With r²SCAN+rVV10, we obtain for Ba2ZnBiSb (P21/m) an electron occupation of the 6p subshell per bismuth atom of 4.7, a bismuth 6p band centre (filled states only, valence band top at zero) of -1.93 eV, an electron occupation of the 5s subshell per antimony atom of 1.8, an antimony 5s band centre (filled states only, valence band top at zero) of -8.40 eV, an electron occupation of the 5p subshell per antimony atom of 4.8 and an antimony 5p band centre (filled states only, valence band top at zero) of -1.34 eV.
With r²SCAN+U, we obtain for Co2Ti3Nb(PO4)6 (R3) a mean Bader effective charge QB of Co of 1.28 e, a mean Bader effective charge QB of Ti of 2.30 e, a mean Bader effective charge QB of Nb of 2.85 e, a mean Bader effective charge QB of P of 3.91 e and a mean Bader effective charge QB of O of -1.49 e.